We ran GGA-PBE on Y₄Ga₃AlN₈ (yttrium gallium aluminum nitride) (No. 81) and found that its unit-cell volume is 228.3 Å³ and its number of formula units Z is 1.
We ran r²SCAN on Ag₅Zn₃Al₃ intermetallic (No. 160) and found that its unit-cell volume (hexagonal axes, Z = 3) is 527.3 Å³ and its volume per atom is 15.98 Å³.
When Cu₂Al₃ intermetallic (No. 164) is calculated with CHGNet 0.3.0 (machine-learned potential), the unit-cell volume is 75.50 Å³ and the number of formula units Z is 1.
We ran SevenNet-0 (machine-learned potential) on PtPdSi₂ (platinum palladium silicide) (No. 26) and found that its unit-cell volume (8 atoms) is 122.3 Å³.